DFT results

tetragonal MnFe2Pt2Pd5 in P4mm, #99 by SevenNet-0 (machine-learned potential) => cell volume (10 atoms) 141.0 Å³, volume per atom 14.10 Å³
monoclinic HfVO4 in C2/m, #12 by r2SCAN meta-GGA => unit-cell volume 309.7 Å³, number of formula units Z 4, volume per atom 12.90 Å³
Lu2Si3N4O3 in P-421m by r2SCAN meta-GGA => unit cell volume (Z = 2) 274.2 Å³
CsRb2ReO4 in I-4 by OFR2 => unit cell volume 342.6 Å³, number of formula units Z 2, volume per atom 21.41 Å³